First-principles data

r2SCAN+rVV10 predicts that K2SrZrSe4 [P2/m] has a magnitude of C_Q(Zr) of 31.7 MHz and a highest ν_NQR(Zr) of 9.38 MHz.